Simulation summary

crystal  space group  system  observed  functional  result
Zr₂NbRh  P4/mmm  on the lattice of Zr2NbAu  -  LDA+SOC  density of electronic states g(E) within roughly 0.2 eV on either side of the Fermi level 1.156 states/eV per atom; Fermi-surface average of vF 3.406 10⁵ m/s
Ti₂WMn₂C₂  I4/mmm  double counting: fixed, bands: r2scan, kelvin: 600  -  r2SCAN+DMFT at 600 K with a fixed double counting, paramagnetic  charge gap of the paramagnetic DMFT solution 0.0 eV; DMFT quasiparticle mass enhancement m*/mb 1.38; Sommerfeld coefficient γ per formula unit from DMFT 20.6 mJ/(mol K²); largest long-lived local moment of the paramagnet along a single axis from dynamical mean-field theory 0.39 Bohr magnetons; max. local √⟨m_z²⟩ (DMFT) 1.82 Bohr magnetons
LaFe₃Al₂  P6/mmm  -  -  r2SCAN  product of resistivity and electron mean free path along the least favourable axis 25.7 ×10⁻¹⁶ Ω m²
La₂CdS₄  I4̄2d  -  La2CdS4 (Th3P4 type, I-43d): density = 5.12 g/cm³ (experimental)  r2SCAN  ρ 5.17 g/cm3; E_coh 4.91 eV atom⁻¹
AgIn(SO4)2  C2/m  electrons  -  r2SCAN with spin–orbit coupling  peak τ-scaled power factor σS²/τ at 300 K 2.9 ×10¹⁰ W/(m K² s); peak τ-scaled power factor σS²/τ at 600 K 8.1 ×10¹⁰ W/(m K² s); peak τ-scaled power factor σS²/τ at 900 K 14 ×10¹⁰ W/(m K² s)
AgCu₇Ga₈O₁₆(010)  C2/m  -  -  r2SCAN  surface energy 1.08 J/m^2
Ga4BSb5  I-4m2  -  -  HSEsol  calculated lowest direct bandgap 0.451 eV
GaAl₅P₆  C222  -  -  HSE12  calculated Eg 2.53 eV
MnTiO₄  P2/c  -  -  r2SCAN+U  hull distance 28 meV atom⁻¹; ρ 4.75 g/cm3
C₇H₇NS₅  P2₁/c  -  -  r2SCAN+rVV10  electric field gradient (EFG) Vzz at nitrogen nuclei -7.86 ×10²¹ V/m²; EFG asymmetry (N) 0.05; magnitude of the N quadrupole coupling constant 3.88 MHz; highest N NQR frequency 2.96 MHz
Ga₂AsP(110)/yttrium dodecaboride interface  -  -  -  r2SCAN  interfacial energy 1.65 J/m^2
ScIn₂Al₂As₅  R3m  -  -  PET-OMAD-S (machine-learned potential)  single-crystal elastic constant C44 2.58 GPa; Poisson's ratio (Hill) 0.411